compound  space group  case  functional  remark  result
In6N2P2SbAs  P1  -  HSE06  -  formation energy per atom -0.04 eV/atom
hafnium zirconium palladium sulfide (HfZrPdS₆)  P1  biaxial ε_∥ = +2%, (010) plane  HSE06+D3  -  length of lattice vector a 3.494 Å; cell parameter along the b axis 5.826 Å; length of lattice vector c 10.09 Å; ρ 4.984 g/cc; mean nearest-neighbour distance 2.323 Å; distance from palladium to the closest atom in its first coordination shell 2.323 Å
Y3IrCu2Al3  P-62m  -  r2SCAN  -  unscreened Drude plasma energy 3.88 eV; minimum Drude plasma frequency over polarization directions 3.59 eV; ħω of the lowest plasmon 14.50 eV; solar-weighted absorptance of an optically thick sample 43 %; visible transmittance T_vis at a film thickness of 10 nm 31 %; hyperbolic spectral bandwidth Δ(ħω) 0.00 eV
AsCa₄Ge  P4/mmm  -  r2SCAN  -  absorption cross section per particle volume (C_abs/V) for a small sphere immersed in water, 400 to 700 nm 9.5 μm²/μm³; absorption cross section per particle volume (C_abs/V) for a small sphere immersed in water, 700 to 1350 nm 2.4 μm²/μm³
Br₃FGe₂  C2/m  -  r2SCAN+rVV10  -  formation energy per atom -0.91 eV/atom
Hf3Zr3CN  P3  1 + 1 superlattice  HSE06  doubtful: it includes the strain energy of another functional's geometry  formation energy per atom -0.77 eV/atom
zinc manganese gallium sulfide (ZnMnGa₄S₈)  P4̄  -  r2SCAN  -  Néel temperature 12 K; mean-field estimate of the ordering temperature 22 K; Θ_CW -31 K; magnon bandwidth 2.8 meV; maximum spin-wave velocity 2.2 km/s; slowest spin-wave velocity v_sw 0.49 km/s
Y6MnSi2S14  P3  at 300 K  r2SCAN  -  50% quantile of the κ_L-weighted phonon frequency distribution for a 100 nm grain size 51 cm⁻¹; 90% quantile of the κ_L-weighted phonon frequency distribution for a 100 nm grain size 119 cm⁻¹
Cu3NiO(PO4)2  P21/c  -  r2SCAN+U  -  separation of the two highest valence bands in the VBM spin channel 0.09 eV
F₂O₂Pb₂Sr  C2/m  -  rVV10  -  hole effective mass (harmonic mean over directions) 1.797 m_e; Hill shear modulus 10.98 GPa; isotropic Young's modulus in the Voigt–Reuss–Hill (VRH) scheme 29.69 GPa; ν (Hill average) 0.351
Cl₅FSrZn₂  Cm  -  r2SCAN+D4  -  formation energy per atom -2.02 eV/atom
huntite-type thulium aluminium borate  -  free carriers (electrons)  HSE06  -  maximum S²σ/τ at 300 K 12 ×10¹⁰ W/(m K² s); maximum S²σ/τ at 600 K 20 ×10¹⁰ W/(m K² s); maximum S²σ/τ at 900 K 21 ×10¹⁰ W/(m K² s)
Nb3Sb(PO4)6  R3  -  r2SCAN  signs depend on the cell's orientation  piezoelectric coefficient d11 4.0 pC/N; piezoelectric coefficient d14 2.5 pC/N; piezoelectric coefficient d15 3.2 pC/N; piezoelectric coefficient d22 -8.0 pC/N; piezoelectric coefficient d31 -2.0 pC/N; piezoelectric coefficient d33 2.4 pC/N
intermetallic CuAu₂Zn  I4/mmm  -  r2SCAN  -  formation energy per atom -0.15 eV/atom
L12 ZrAl3  Pm-3m  (111) surface  r2SCAN  -  γ_surf 1.09 J m-2
CMoN₂Nb₂  P6̄m2  dilute-limit Cu incorporation  r2SCAN  -  enthalpy of solution of Cu 2.59 eV; dissolution energy of copper at saturation 2.59 eV; Cu solute misfit volume ΔV -1.9 Å3; change in heat of solution ΔH_sol on going from the elemental reference to saturation 0.00 eV
Br₃Cl₄Sb  C2/m  -  optB86b-vdW  -  calculated smallest direct gap 1.00 eV
BaAgSi  P213  -  r2SCAN  -  formation energy per atom -0.35 eV/atom
MgAu2O4  I41/amd  temperature: 300, mass of: Au, mass: 63.5  Boltzmann equation in the hybrid HSE06, with Au's mass set to 63.5  -  ⟨κ_l⟩ (300 K, BTE, HSE06, one element assigned a different mass) 30.40 W/(m·K); lattice thermal conductivity along the most conductive direction at 300 K from the Boltzmann transport equation (HSE06, atomic mass of one element changed) 42.70 W/(m·K); lattice thermal conductivity along the least conductive direction at 300 K (BTE, HSE06, atomic mass of one element changed) 5.81 W/(m·K); κ_ph along the most conductive direction divided by κ_ph along the least conductive at 300 K (Peierls–Boltzmann equation, HSE06, one element's mass artificially changed) 7.34; average isotopically pure lattice thermal conductivity at 300 K (BTE, HSE06, atomic mass of one element changed) 30.56 W/(m·K); phonon ⟨Γ/ω⟩ at 300 K (HSE06, BTE, modified mass for one element) 0.96 %
GdAcO3  Pnma  -  r2SCAN  -  separation of the two highest valence bands in the VBM spin channel 0.00 eV
intermetallic SrCaPt₃Zn  R3m  uniaxial strain ε = +0.75% along [11̄00]  LDA  -  mean atomic volume 18.2 A^3/atom
Ba2Pt3  C2/c  neutral Pt vacancy (site 1 of 2), 30-atom cell  BEEF-vdW  -  density of states within about 0.4 eV of the Fermi energy 0.370 states/eV per atom
tungsten platinum germanide (WPt₂Ge₃)  Pmc2₁  -  r2SCAN  -  DOS(E_F) (with SOC) 0.20 per eV per atom
CuFNb₂O₆Sr  I4̄m2  -  r2SCAN  -  energy above the convex hull 60 meV atom⁻¹; crystal binding energy relative to isolated atoms 6.11 eV/atom; ρ 5.16 g/cc